Calculated properties

Formula, Space group, Case, Method, Remark, Result
TlFeF4, C2/c, -, r²SCAN+U, -, bulk over shear modulus 2.07; longitudinal sound speed 3.15 km/s; transverse sound speed 1.71 km/s; mean sound speed 1.91 km/s; Debye temperature 230 K; minimum lattice thermal conductivity 0.60 W/(m K)
glassy Y40O60 (at.%), -, "Si replacing O, mean across sites", HSE06, this method failed its lab check; a learned potential made the glass, transition level above valence band (-1/-2) 4.03 eV; transition level below conduction band (-1/-2) 1.17 eV; transition level above valence band (+2/0) 3.51 eV; transition level below conduction band (+2/0) 1.69 eV; transition level above valence band (0/-2) 4.12 eV; transition level below conduction band (0/-2) 1.07 eV
NbSnTe2SSe, Pm, -, HSE03, -, calculated band gap 0.00 eV
In7AlP8, F-43m, -, PBEsol, -, elastic constant C44 44.63 GPa; Poisson's ratio (Hill average) 0.291; Vickers hardness (empirical estimate) 5.062 GPa; longitudinal speed of sound in a polycrystal 5.011 km/s; transverse speed of sound in a polycrystal 2.720 km/s; elastic Debye temperature 310.3 K